Simulation summary

orthorhombic CuPt3O6 [Cmmm] / DFT (r2SCAN) (remark: elastically unstable) / calculated density: 11.1 g/cc